Within hybrid DFT (HSE06), Bi2O3 (bismuth trioxide) (Pccn, no. 56) is found to have a net moment of 0.00 μB/formula unit.
BiCu2SbS4 (Pm, no. 6) was studied in r2SCAN+D4, where its net moment equals 0.00 μB/formula unit.
Pt2Co3Rh5Ni6 (Fmm2, no. 42) was studied in DFT (r2SCAN) (remark: another spin order may be lower), where its net moment equals 16.19 μB/formula unit.
LuNi4As2 (P42/mnm, no. 136) was studied in DFT (r2SCAN), where its net moment equals 0.00 μB/formula unit.
Within hybrid DFT (HSE06), Cd3Se2S (Cc, no. 9) is found to have a net moment of 0.00 μB/formula unit.
Within DFT (r2SCAN), CuGa15Si16O48 (P31m, no. 157) is found to have a net moment of 0.00 μB/formula unit.
Within DFT (r2SCAN), Sr3Rh2Sn7 (Cmmm, no. 65) is found to have a net moment of 0.00 μB/formula unit.
Sr6RhZn2 (P21/c) was studied in DFT (r2SCAN), where its net moment equals 0.44 μB/formula unit.